DFT results

melt-quenched amorphous 46.8SrO–13.3Al2O3–26.6SiO2–13.3Ta2O5 (mol%) by r²SCAN (remark: a learned potential made the glass) → formation energy per atom (ΔEf) -3.158 eV/atom
amorphous As38Ge20S36.1Se5.9 by r2SCAN+D3 (remark: a learned potential made the glass) → formation energy per atom (ΔEf) -0.084 eV/atom
melt-quenched amorphous Si0.59Ta0.28Al0.13O1.408N0.445 by r²SCAN (remark: a learned potential made the glass) → formation energy per atom (ΔEf) -2.405 eV/atom
melt-quenched amorphous Mg0.5Si0.5O1.348N0.101 by r²SCAN (remark: a learned potential made the glass) → formation energy per atom (ΔEf) -2.783 eV/atom
melt-quenched amorphous Si0.67La0.14Sr0.14Sc0.05O1.24N0.35 by r²SCAN (remark: a learned potential made the glass) → formation energy per atom (ΔEf) -2.675 eV/atom
amorphous Ta40Si35Al19Sr6 oxide by r²SCAN (remark: a learned potential made the glass) → formation energy per atom (ΔEf) -2.996 eV/atom